Simulation summary

compound & space group & case & functional & remark & result \\
\hline
Mg2LaBiO6 & R-3 & - & mTASK & - & hole effective mass (harmonic mean over directions) 1.518 mₑ \\
RuO2 (ruthenium oxide) & No. 12 & - & r²SCAN & - & second-order elastic constant C46 1.1 GPa \\
Mg8Co3Cu5Sb8 & R3m & - & r²SCAN & - & K0 72 GPa \\
CaCu3O12Sn4 & No. 204 & - & r²SCAN & - & Vzz at the Ca nucleus 0.00 ×10²¹ V/m²; Vzz at the Cu nucleus -7.11 ×10²¹ V/m²; Cu-site field-gradient asymmetry parameter 0.29; absolute value of the nuclear quadrupole coupling constant of copper 37.8 MHz; highest-frequency Cu NQR line 19.2 MHz; Vzz at the Sn nucleus -1.14 ×10²¹ V/m² \\
CuO3Ta & No. 12 & - & r²SCAN & - & energy of the self-trapped electron level below the conduction band edge 0.57 eV; energy gain on self-trapping of an excess electron 0.25 eV; Ta-centered electron polaron level depth 0.57 eV \\
Cs2F5Ni & No. 123 & - & MACE-MPA-0+D3(BJ) (machine-learned potential) & doubtful: it relaxed to a cell whose proportions differ from the given one's by over 8% & K0 25 GPa \\
CrB-type tungsten monoboride & - & uniaxial ε_[010] = +2.4%, ε⊥ = 0 & r²SCAN & - & mean nearest-neighbour (NN) spacing 2.097 Å; distance from boron to the closest atom in its first coordination shell 1.865 Å; maximum distance from B to its first-shell neighbors 1.865 Å \\
CoPtF6 & R-3 & at 3 GPa & HISS & - & calculated band gap Eg 5.08 eV \\
GaHgMgTi & No. 47 & - & PET-OMat-S (machine-learned potential) & - & K0 81 GPa \\
H6HfRu2Ti & No. 38 & - & r²SCAN & - & magnetic moment 0.00 μ_B/atom \\
C2BiSbO6 & R3m & - & LDA & - & formation enthalpy -1.35 eV per atom \\
Ba6O2Sb3 & No. 139 & - & r2SCAN+rVV10 & - & density of states at the Fermi energy 0.57 per eV per atom \\
In2LiPt & No. 225 & - & r²SCAN & - & K0 101 GPa \\
SrAu2Te2 & P-3m1 & - & r2SCAN+rVV10 & - & dNN(Au–Te) 2.70 Å; dNN(Sr–Au) 3.36 Å \\
CuI6KSb & No. 5 & - & r2SCAN+U+rVV10 & - & average Bader volume of K 25.7 Å³; average Bader volume of Cu 17.1 Å³; average Bader volume of Sb 22.0 Å³; average Bader volume of I 49.6 Å³ \\
CsPaCl14 & P1 & - & r2SCAN+rVV10 & - & cesium 5p occupation number per atom 6.0; occupied Cs 5p band center relative to the valence band maximum -6.52 eV; protactinium 6d occupation number per atom 2.5; protactinium 5f occupation number per atom 1.6; occupied Pa 5f band center relative to the valence band maximum -1.77 eV; chlorine 3p occupation number per atom 5.1 \\